C2H10N2O12S4Zn3 (C2/c) by r2SCAN+rVV10 => energy above the convex hull 151 meV per atom, E_coh per atom 4.01 eV per atom, density 2.78 g/cc
Ba2NdIrO6 (No. 225) by r2SCAN meta-GGA => reflectance trough wavelength 400 nm, dip reflectance 9 %
SrSnTa2O7 (No. 119) by r2SCAN meta-GGA => energy above the convex hull 126 meV per atom, E_coh per atom 6.54 eV per atom, density 6.91 g/cc, formation energy per atom including spin-orbit coupling -2.820 eV per atom
4H-ZnS, S on the Zn site (SZn), Wyckoff position 2b at (1/3, 2/3, 0.25), growth conditions that minimize the defect formation energy by r2SCAN with HSE06 band edges => formation energy ΔE_f with the Fermi level at the center of the bandgap 2.39 eV
ScNiCuAl (No. 216) by r2SCAN meta-GGA => minimum nickel–aluminum bond distance d_min 2.64 angstrom, minimum scandium–copper bond distance d_min 2.64 angstrom, minimum scandium–nickel bond distance d_min 2.64 angstrom
NiCu3 (No. 12) by r2SCAN meta-GGA => R at λ = 450 nm 59 %, R at λ = 550 nm 63 %, R at λ = 633 nm 66 %, R at λ = 650 nm 66 %
monoclinic Y2Si2O7(110) grown on tetragonal BaTiO3(100) by r2SCAN+rVV10 => separation work 1.47 J/m2, shortest interatomic distance across the interface 2.01 angstrom, dipole-induced potential shift at the interface -0.408 eV
BaMgAg (No. 187) by PET-OMAD-S (machine-learned potential) => lowest optical phonon frequency at Γ (imaginary shown as negative) 65.03 cm⁻¹
ZrV3C4 (No. 221), lattice parameters set to TaV3C4 values by HSE06 hybrid DFT => average DOS within approximately ±0.2 eV of the Fermi level 0.387 states/eV per atom
InSb3S6 (No. 36), ultrathin sheet, N = 2 layers by r2SCAN meta-GGA => surface ionization potential (IP) 6.03 eV
Ti2SnS (R3m) by r2SCAN meta-GGA => minimum titanium–sulfur bond distance d_min 2.37 angstrom, minimum titanium–tin bond distance d_min 2.88 angstrom
PdHf2O5 (No. 14) by r2SCAN meta-GGA => calculated smallest valence-to-conduction band separation at the same k-point 1.76 eV
Ga4N2AsSb (No. 25) by DFT (PBEsol) => average DOS within approximately ±0.2 eV of the Fermi level 0.190 states/eV per atom
Zn2GeSiP4 (I-4), Tb on Zn's site, site 2c at 0 0.5 0.25 by HSE06 hybrid DFT (remark: 4f levels left out) => ε(0/+) − E_v 1.78 eV, E_c − ε(0/+) 0.10 eV
MgAs2 (No. 98) by PBEsol+D3(BJ) => CBM effective mass 0.13 m₀
a-SiZrOxNy (Si:Zr = 91:9, O:N = 38:62) by r2SCAN meta-GGA (remark: a learned potential made the glass) => ε_s 7.980